Computed values

At the r²SCAN level, tetragonal BaPdSi3 (I4mm) shows a Bader partial charge averaged over Ba sites of 1.23 e, a Bader partial charge averaged over Pd sites of -0.94 e and a Bader partial charge averaged over Si sites of -0.10 e.
At the HSE06 level, Hf on Zr's site in amorphous Zr2Al2O7 (remark: this method missed its lab check; a learned potential made the glass; only 3 of 6 sites gave a value) shows a SD of vertical charge transition level from E_VBM across defect sites (q: +1 → 0) of 0.39 eV.
According to r²SCAN, tetragonal Rb3IrO4 (I4/mmm) has a magnetization M of 0.0 μ_B/atom.
At the PBEsol level, monoclinic Cu3Ag3Sn2In2 (Pm) shows a V/N of 18 Å³ per atom.
At the HSE06 level, tetragonal Ca2SbH (P4/nmm) shows a stiffness matrix element C33 of 118.8 GPa, a stiffness matrix element C44 of 25.37 GPa, a Poisson's ratio (Voigt–Reuss–Hill average) of 0.203, a longitudinal wave speed c_L in a polycrystal of 4.900 km s⁻¹, an isotropic aggregate V_S of 2.990 km s⁻¹ and a Debye temperature (elastic) of 345.9 K.
According to HSE06, a neutral Y vacancy in YPdAuAg (I-4m2) (32-atom cell, from the pure elements) (remark: doubtful: it includes the strain energy of another functional's geometry) has a formation enthalpy of 3.0 eV.
According to r²SCAN, the (210) cubic TaNb6In surface (Pm-3) has an E_vac − E_F of 3.9 eV.
According to r2SCAN+rVV10, monoclinic C5H6O4Zn (P2/c) has a 2p orbital population per O atom (occupied states) of 4.8 and an O 2p-band center vs. VBM (occupied states) of -3.03 eV.
At the r2SCAN+SOC level, an As substitutional on P in orthorhombic Pd2SnP (Pnma) (1 in 8) shows a near-Fermi-level density of states (DOS, window half-width ≈ 0.4 eV) of 0.289 states/eV per atom.
According to r2SCAN+rVV10, monoclinic C16H13N3S2 (P2_1) has an E_f of 0.0 eV per atom.
According to r²SCAN, the (001) monoclinic Ba2Si(BF4)2F6 surface (C2/m) has a VBM depth below vacuum of 10.8 eV.
At the r2SCAN+U level, tetragonal CuCoF4 (I4/mcm) shows an energy above the convex hull of 45 meV per atom and a crystal density of 5.21 g/cm3.
At the r2SCAN+rVV10 level, a random alloy of Cu2Cd0.1Zn0.9GeTe4 (I-42m) shows a mixing energy per atom (ΔE_mix) of 0.5 meV per atom, a symmetric Margules parameter W of 0.041 eV per shared site, a crystal density of 6.02 g/cm3 and a departure of the cell volume from Vegard's law (positive if larger) of 0.0 %.
According to PET-OMat-S (machine-learned potential), tetragonal TaAg8 (I4/mmm) (+0.8% biaxial strain in the (001) plane) has an energy difference ΔE with respect to the unstrained lattice of 0.236 meV per atom and an average in-plane normal stress (+ tensile, − compressive) of 0.255 GPa.
At the r2SCAN+rVV10 level, monoclinic C14H11FN2O3 (Cc) shows a calculated lowest direct bandgap of 1.90 eV.
At the r2SCAN and r2SCAN+rVV10 level, Ba3TaAs3O (Pnma) shows an ε_∞ of 6.73, an ε_ion of 6.61, a refractive index of 2.59, a refractive index anisotropy (Δn) of 0.317, a reflectance R (hν < E_g) of 0.197 and an electronic part of the polarisability (α_el) of 39.6 Å³ per formula unit.
According to PBEsol, orthorhombic ordered In0.5Ga0.5Sb (C222) has a near-Fermi-level density of states (DOS, window half-width ≈ 0.4 eV) of 0.402 states/eV per atom.
According to r²SCAN, monoclinic Ga33O47 (Pm) has an E_f of -2.0 eV per atom.
At the r2SCAN+rVV10 level, tetragonal Ba3GeO (I4/mcm) shows an electron DOS effective mass of 0.34 mₑ, a 300 K effective density of conduction-band states N_C of 4.9e+18 per cm³, an energy separation to the next conduction band of 0.01 eV, a m_h* of 0.24 mₑ, a m*_DOS,h of 0.58 mₑ and a 300 K effective density of valence-band states N_V of 1.1e+19 per cm³.
According to HSE06 + SOC, monoclinic Ag2CdSnSeS3 (Cm) has an undoped Seebeck coefficient at 600 K of -633 uV/K and an undoped Seebeck coefficient at 900 K of -428 uV/K.
According to r²SCAN, cubic ZnAlCr4S8 (F-43m) has an elastic constant C11 of 137 GPa, an elastic constant C12 of 66.9 GPa and an elastic constant C44 of 52.6 GPa.
According to HSE06, monoclinic K2CuHgInS4 (C2/c) has a calculated energy gap of 2.7 eV.
At the r²SCAN level, orthorhombic Rb2Pd3S4 (Fmmm) shows an energy above the convex hull of 0.0 meV per atom, an atomisation energy per atom of 3.71 eV per atom and a crystal density of 4.56 g/cm3.
According to r2SCAN+rVV10, Hg2SeS (P3m1) has an imaginary part of the interband dielectric function at 0.5 eV of 4.0, an imaginary part of the interband dielectric function at 0.75 eV of 3.6, an imaginary part of the interband dielectric function at 1 eV of 3.2, an imaginary part of the interband dielectric function at 1.25 eV of 3.0, an imaginary part of the interband dielectric function at 1.5 eV of 3.0 and an imaginary part of the interband dielectric function at 2 eV of 3.8.
At the r2SCAN+rVV10 level, CuAl2-type iron distannide (-2.4% biaxial strain in the (001) plane, other dimensions held) (remark: doubtful) shows an energy difference ΔE with respect to the unstrained lattice of 14.98 meV per atom and an average in-plane normal stress (+ tensile, − compressive) of -5.653 GPa.
At the r2SCAN+rVV10 level, orthorhombic RaBiO2I (Cmcm) shows a magnetization M of 0.0 μ_B/atom.
At the r²SCAN level, hexagonal Fe9C (P6_3mc) shows a crystal density of 7.50 g/cm3, an energy relative to competing phases of 163 meV per atom, an atomisation energy per atom of 4.80 eV per atom and a total DOS at the Fermi energy of 0.78 per eV per atom.
At the r2SCAN + SOC level, electrons in rhombohedral InAsO3 (R3m) shows a thermopower at 900 K for a doping level of 1e+18 cm⁻³ of -547 uV/K, a thermopower at 900 K for a doping level of 1e+19 cm⁻³ of -350 uV/K and a thermopower at 900 K for a doping level of 1e+20 cm⁻³ of -166 uV/K.
According to r2SCAN+U, monoclinic La2TiVO6 (P2_1/c) has a bulk modulus of 165 GPa.
According to r²SCAN, monoclinic Cu2HgGeTe2S2 (C2) has a shear modulus of elasticity of 25 GPa and a Young's modulus E of 66 GPa.
According to r2SCAN + SOC, K3Ba2RuO6 (C2/m) has a magnetic anisotropy energy density of 0.28 MJ/m³ and an anisotropy energy E_ani of 0.37 meV per magnetic atom.
At the r2SCAN+rVV10 level, Mo3WTe8 (Imm2) (-0.8% uniaxial strain along [100]) shows a V/N of 26 Å³ per atom.